Compound	Space group	System	Functional	Result
quartz (SiO₂)	P3₂21	complex of silicon-site hafnium and silicon-site aluminum (Hf_Si–Al_Si)	HSE06	association energy (> 0 is attractive) for Al_Si[0] + Hf_Si[0] ⇌ (Al_Si–Hf_Si)[0] 0.13 eV; association energy (> 0 is attractive) for Al_Si[1-] + Hf_Si[0] ⇌ (Al_Si–Hf_Si)[1-] -0.17 eV
tetragonal MgAl₂Te₄(211) surface	I4̄	-	r²SCAN+rVV10	surface energy per unit area 0.56 J/m²
Ga4TeSe3	Cm	-	an optimally tuned hybrid (PBE-based)	tuned short-range Fock exchange fraction α 29.4 %; quadratic spread of the Wannier function used to tune the functional 2.74 Å²
YTa2Fe9	R-3m	-	r²SCAN	ρλ along the worst axis 30.0 ×10⁻¹⁶ Ω m²; current spin polarisation P 20 %